DFT results

* BiSb₃SeTe₅ (No. 8): evGW0@r2SCAN calculated band gap E_g 0.34 eV
* K2Mn(OH)6 (R-3): HSE06 calculated band gap E_g 4.61 eV
* Ra₂GeO₄ (No. 62): r2SCAN calculated band gap E_g 4.33 eV
* hafnium aluminum gallium nitride Hf₆AlGaN (No. 216), on the lattice of Hf6InGaN: LAK calculated band gap E_g 0.00 eV